{"formula": "F12 Fr2 K1 Mo3", "sg": "R-3m", "xc": "r2SCAN+U shifted to the HSE06 gap", "refractive index at 589 nm (across c)": 1.57, "refractive index at 589 nm (along c)": 1.61}
{"formula": "K3 Sc2 Te6 Ti1", "sg": "C2/m", "xc": "r2SCAN+rVV10 shifted to the HSE06 gap", "refractive index at 589 nm (perpendicular to the ab plane)": 2.68, "refractive index at 589 nm (at 27° from b)": 3.28, "refractive index at 589 nm (at 27° from a)": 3.41}
{"formula": "Ca1 O6 Pb1 Ti2", "sg": "Amm2", "xc": "r2SCAN shifted to the HSE06 gap", "refractive index at 589 nm (along a)": 2.27, "refractive index at 589 nm (along b)": 2.28, "refractive index at 589 nm (along c)": 2.28}
{"formula": "Br7 Cs3 Ge2", "sg": "I4/mmm", "xc": "r2SCAN+rVV10 shifted to the HSE06 gap", "refractive index at 589 nm (across c)": 2.89, "refractive index at 589 nm (along c)": 2.30}
{"formula": "Cl1 La1 S1", "sg": "P2_1/c", "xc": "r2SCAN+rVV10 shifted to the HSE06 gap", "refractive index at 589 nm (perpendicular to the bc plane)": 2.11, "refractive index at 589 nm (along c)": 2.25, "refractive index at 589 nm (along b)": 2.25}
{"formula": "Mo1 Na2 O6 Sr2", "sg": "C2/m", "xc": "r2SCAN shifted to the HSE06 gap", "refractive index at 589 nm (at 5° from c)": 1.90, "refractive index at 589 nm (nearly perpendicular to the bc plane)": 1.98, "refractive index at 589 nm (along b)": 2.03}
{"formula": "B2 Ba2 O5", "sg": "P2_1/c", "xc": "r2SCAN shifted to the HSE06 gap", "refractive index at 589 nm (at 33° from a)": 1.65, "refractive index at 589 nm (at 31° from c)": 1.70, "refractive index at 589 nm (along b)": 1.71}
{"formula": "Cs3KCu2F9", "sg": "P-3m1", "xc": "r2SCAN shifted to the HSE06 gap", "refractive index at 589 nm (across c)": 1.68, "refractive index at 589 nm (along c)": 1.70}
{"formula": "Gd3BiRu4O14", "sg": "R-3m", "xc": "r2SCAN shifted to the HSE06 gap", "refractive index at 589 nm (across c)": 2.40, "refractive index at 589 nm (along c)": 2.60}
{"formula": "FrCuUSe3", "sg": "Cmcm", "xc": "r2SCAN+rVV10 shifted to the HSE06 gap", "refractive index at 589 nm (along a)": 2.69, "refractive index at 589 nm (along b)": 2.31, "refractive index at 589 nm (along c)": 2.89}
{"formula": "Bi1 Cu1 Ni1 Se3", "sg": "P2_12_12_1", "xc": "r2SCAN shifted to the HSE06 gap", "refractive index at 589 nm (along a)": 4.22, "refractive index at 589 nm (along b)": 4.63, "refractive index at 589 nm (along c)": 4.71}
{"formula": "Ca5 Ge2 Te2", "sg": "Cmce", "xc": "r2SCAN+rVV10 shifted to the HSE06 gap", "refractive index at 589 nm (along a)": 4.07, "refractive index at 589 nm (along b)": 3.96, "refractive index at 589 nm (along c)": 4.10}